First-principles data

Task: estimate the RPBE result for a Ni₂AsTe₂(0001) slab (P6₃/mmc).
Answer: RPBE adsorption energy of COOH 1.05 eV and RPBE adsorption energy of HCOO 0.53 eV